Ni$_3$CoFe$_3$ [#44]
functional: PET-OMat-S (machine-learned potential)
conventional cell volume: 156.3 Å³
number of formula units Z: 2
volume per atom: 11.16 Å³